DFT results

- Sr6Co4O13 (space group C2/m, No. 12): r²SCAN+U elastic constant C44 35.9 GPa, elastic constant C55 61.7 GPa, elastic constant C66 55.8 GPa, elastic constant C15 0.9 GPa, elastic constant C25 0.4 GPa, elastic constant C35 -2.1 GPa
- Y3Ir2Sn4 (space group C2/m, No. 12): r2SCAN meta-GGA elastic constant C44 32.6 GPa, elastic constant C55 31.5 GPa, elastic constant C66 64.8 GPa, elastic constant C15 -2.7 GPa, elastic constant C25 5.2 GPa, elastic constant C35 -28.9 GPa
- C6H12Cl2MnN4O2 (space group P21/c, No. 14): r²SCAN+rVV10 elastic constant C46 -0.7 GPa
- Y4CoZn (space group C2/c): r2SCAN meta-GGA elastic constant C44 20.4 GPa, elastic constant C55 24.9 GPa, elastic constant C66 18.3 GPa, elastic constant C15 8.3 GPa, elastic constant C25 -1.7 GPa, elastic constant C35 -10.1 GPa
- C12H19N5O2 (space group P-1, No. 2): r²SCAN+rVV10 elastic constant C44 10.3 GPa, elastic constant C55 8.3 GPa, elastic constant C66 12.0 GPa, elastic constant C14 -1.2 GPa, elastic constant C15 5.9 GPa, elastic constant C16 2.4 GPa
- SrCaLaBiO6 (space group Pc): r2SCAN meta-GGA elastic constant C46 3.4 GPa
- Zn2In3Ga4 (space group C2/m, No. 12): r2SCAN meta-GGA elastic constant C44 10.9 GPa, elastic constant C55 9.1 GPa, elastic constant C66 9.1 GPa, elastic constant C15 -7.2 GPa, elastic constant C25 -6.1 GPa, elastic constant C35 3.4 GPa
- CoP2O6 (space group C2/c): r²SCAN+U elastic constant C44 61.6 GPa, elastic constant C55 39.2 GPa, elastic constant C66 40.9 GPa, elastic constant C15 3.9 GPa, elastic constant C25 -4.2 GPa, elastic constant C35 2.3 GPa
- TiO2 (titanium dioxide) (space group Pnma, No. 62): r2SCAN meta-GGA elastic constant C44 53.6 GPa, elastic constant C55 25.7 GPa, elastic constant C66 24.0 GPa
- CaMgInGa (space group F-43m, No. 216): r2SCAN meta-GGA elastic constant C11 62.3 GPa, elastic constant C12 33.6 GPa, elastic constant C44 12.1 GPa
- Sc2Ta3C4 (space group C2/m, No. 12): r2SCAN meta-GGA elastic constant C11 422 GPa, elastic constant C12 119 GPa, elastic constant C13 116 GPa, elastic constant C22 478 GPa, elastic constant C23 94.0 GPa, elastic constant C33 376 GPa
- SrY3Ru (space group P63/mmc, No. 194): r2SCAN meta-GGA elastic constant C11 61.4 GPa, elastic constant C12 18.3 GPa, elastic constant C13 14.1 GPa, elastic constant C33 75.9 GPa, elastic constant C44 18.5 GPa